DFT results

Crystal; Space group; Method; Result
tetragonal GaHfSe (gallium hafnium selenide); P4/nmm, no. 129; DFT-r2SCAN; "bare intraband plasma frequency ħω_p 4.81 eV; lowest bare plasma energy over all polarisations 1.35 eV; ħω of the lowest plasmon 19.06 eV; solar absorptance of an opaque sample 52 %; luminous transmittance of a 10 nm thick film 40 %; hyperbolic spectral bandwidth Δ(ħω) 0.37 eV"
tetragonal intermetallic LaCu4Zn2; I4/mmm, no. 139; DFT-r2SCAN; "bare intraband plasma frequency ħω_p 4.96 eV; lowest bare plasma energy over all polarisations 4.75 eV; ħω of the lowest plasmon 12.74 eV; plasmonic figure of merit −ε′/ε″ at 633 nm 0.39; solar absorptance of an opaque sample 36 %; luminous transmittance of a 10 nm thick film 26 %"
rhombohedral intermetallic Y2Mg2In; R-3m, no. 166; DFT-r2SCAN; "bare intraband plasma frequency ħω_p 3.61 eV; lowest bare plasma energy over all polarisations 3.47 eV; ħω of the lowest plasmon 11.94 eV; plasmonic figure of merit −ε′/ε″ at 633 nm 0.31; solar absorptance of an opaque sample 42 %; luminous transmittance of a 10 nm thick film 36 %"
orthorhombic intermetallic Ag2Au4Sn; Cmmm, no. 65; DFT-r2SCAN; "bare intraband plasma frequency ħω_p 6.62 eV; lowest bare plasma energy over all polarisations 6.55 eV; plasmonic figure of merit −ε′/ε″ at 633 nm 1.4; solar absorptance of an opaque sample 23 %; luminous transmittance of a 10 nm thick film 32 %; hyperbolic spectral bandwidth Δ(ħω) 0.00 eV"
NdPtIn; P-62m; DFT-r2SCAN; "bare intraband plasma frequency ħω_p 3.60 eV; lowest bare plasma energy over all polarisations 3.08 eV; ħω of the lowest plasmon 13.56 eV; solar absorptance of an opaque sample 45 %; luminous transmittance of a 10 nm thick film 24 %; hyperbolic spectral bandwidth Δ(ħω) 0.00 eV"
monoclinic Sc5MgSb6 (scandium magnesium antimonide); C2/m, no. 12; r2SCAN+rVV10; "bare intraband plasma frequency ħω_p 2.77 eV; ħω of the lowest plasmon 15.44 eV; solar absorptance of an opaque sample 55 %; luminous transmittance of a 10 nm thick film 30 %; hyperbolic spectral bandwidth Δ(ħω) 0.00 eV; average interband contribution to Im(ε) in the 800–2500 nm range 16"
orthorhombic intermetallic MoPd4Au; Pmmm, no. 47; DFT-r2SCAN; "bare intraband plasma frequency ħω_p 4.98 eV; lowest bare plasma energy over all polarisations 3.92 eV; ħω of the lowest plasmon 8.68 eV; plasmonic figure of merit −ε′/ε″ at 633 nm 0.25; solar absorptance of an opaque sample 31 %; luminous transmittance of a 10 nm thick film 11 %"
Ca6In5Sn; Cmmm; DFT-r2SCAN; "bare intraband plasma frequency ħω_p 5.17 eV; ħω of the lowest plasmon 11.38 eV; plasmonic figure of merit −ε′/ε″ at 633 nm 0.94; solar absorptance of an opaque sample 33 %; luminous transmittance of a 10 nm thick film 38 %; hyperbolic spectral bandwidth Δ(ħω) 0.00 eV"
Mg2Pd3In3; P63/mcm; DFT-r2SCAN; "bare intraband plasma frequency ħω_p 4.69 eV; lowest bare plasma energy over all polarisations 4.62 eV; ħω of the lowest plasmon 11.91 eV; plasmonic figure of merit −ε′/ε″ at 633 nm 0.72; solar absorptance of an opaque sample 31 %; luminous transmittance of a 10 nm thick film 20 %"
tetragonal intermetallic Sr2Pd4Zn3Ga; P-4m2, no. 115; DFT-r2SCAN; "bare intraband plasma frequency ħω_p 4.33 eV; lowest bare plasma energy over all polarisations 3.32 eV; ħω of the lowest plasmon 10.93 eV; plasmonic figure of merit −ε′/ε″ at 633 nm 0.89; solar absorptance of an opaque sample 31 %; luminous transmittance of a 10 nm thick film 36 %"
orthorhombic Ca3Ge5 (calcium germanide); Cmcm, no. 63; DFT-r2SCAN; "bare intraband plasma frequency ħω_p 3.11 eV; lowest bare plasma energy over all polarisations 2.65 eV; ħω of the lowest plasmon 14.28 eV; solar absorptance of an opaque sample 48 %; luminous transmittance of a 10 nm thick film 22 %; hyperbolic spectral bandwidth Δ(ħω) 0.00 eV"
trigonal intermetallic CaY3Pt8; P3m1, no. 156; DFT-r2SCAN; "bare intraband plasma frequency ħω_p 2.91 eV; lowest bare plasma energy over all polarisations 2.82 eV; plasmonic figure of merit −ε′/ε″ at 633 nm 0.02; solar absorptance of an opaque sample 41 %; luminous transmittance of a 10 nm thick film 22 %; hyperbolic spectral bandwidth Δ(ħω) 0.00 eV"
RhIr2Zn; C2/m; DFT-r2SCAN; "bare intraband plasma frequency ħω_p 5.59 eV; lowest bare plasma energy over all polarisations 3.55 eV; plasmonic figure of merit −ε′/ε″ at 633 nm 0.64; solar absorptance of an opaque sample 27 %; luminous transmittance of a 10 nm thick film 15 %; hyperbolic spectral bandwidth Δ(ħω) 0.00 eV"
TiTaCrRh; P4mm; DFT-r2SCAN; "bare intraband plasma frequency ħω_p 2.87 eV; lowest bare plasma energy over all polarisations 2.27 eV; ħω of the lowest plasmon 14.13 eV; solar absorptance of an opaque sample 39 %; luminous transmittance of a 10 nm thick film 15 %; hyperbolic spectral bandwidth Δ(ħω) 0.00 eV"
cubic intermetallic TaFe5; F-43m, no. 216; DFT-r2SCAN; "bare intraband plasma frequency ħω_p 3.94 eV; ħω of the lowest plasmon 9.53 eV; plasmonic figure of merit −ε′/ε″ at 633 nm 0.02; solar absorptance of an opaque sample 40 %; luminous transmittance of a 10 nm thick film 17 %; average interband contribution to Im(ε) in the 800–2500 nm range 42"
cubic SrNi3Rh4O12 (strontium nickel rhodium oxide); Im-3, no. 204; r2SCAN+U; "bare intraband plasma frequency ħω_p 1.86 eV; solar absorptance of an opaque sample 67 %; luminous transmittance of a 10 nm thick film 48 %; average interband contribution to Im(ε) in the 800–2500 nm range 6.9"